Calculated properties

When TaSb2 (I4/mcm) is calculated with r2SCAN, the conventional cell volume (12 atoms) is 264.9 Å³.
When Ag3Sn (P63/mmc) is calculated with r2SCAN, the cell volume is 151.1 Å³ and the number of atoms in the cell is 8.
When tetragonal La (#139) is calculated with WC, the cell volume is 69.14 Å³, the number of atoms in the cell is 2 and the volume per atom is 34.57 Å³.
When CrO3 (Ama2) is calculated with HSE06, the unit cell volume (Z = 4) is 285.8 Å³.
When tetragonal B2CSe (#122) is calculated with LDA, the volume of the conventional unit cell (16 atoms) is 151.9 Å³.
We ran PET-OMAD-S (machine-learned potential) on CaAl2C2 (P-3m1) and found that its volume of the unit cell is 64.15 Å³ and its number of atoms in the cell is 5.
When wurtzite InN (P63mc) is calculated with CHGNet 0.3.0 (machine-learned potential), the unit cell volume (Z = 2) is 64.37 Å³.
We ran rev-vdW-DF2 on trigonal Nb2S3Te (#156) and found that its conventional cell volume is 125.8 Å³ and its number of formula units Z is 1.
We ran r2SCAN on trigonal ordered Mg0.125Zn0.875S0.875Se0.125 (#156) and found that its volume of the conventional unit cell (16 atoms) is 324.9 Å³ and its volume per atom is 20.31 Å³.
When trigonal Zr2Cr2C3Si (#156) is calculated with LDA, the conventional cell volume is 183.7 Å³ and the number of formula units Z is 2.
We ran r²SCAN+rVV10 on cubic TaInF6 (#225) and found that its conventional cell volume (Z = 4) is 804.8 Å³.
When cubic TiCo (#221) is calculated with PBEsol, the cell volume (2 atoms) is 25.33 Å³ and the volume per atom is 12.66 Å³.
When orthorhombic Al3PtNbTi (#38) is calculated with HSE06, the unit cell volume is 186.3 Å³ and the number of atoms in the cell is 12.
We ran PET-OMat-S (machine-learned potential) on NaLiZr4O8 (F-43m) and found that its volume of the conventional unit cell (56 atoms) is 773.7 Å³ and its volume per atom is 13.82 Å³.
We ran PBEsol on BaMg3S4 (P63/mmc) and found that its unit-cell volume (Z = 2) is 324.4 Å³.
When orthorhombic CoO2H (#31) is calculated with r2SCAN, the unit cell volume is 108.8 Å³ and the number of atoms in the cell is 16.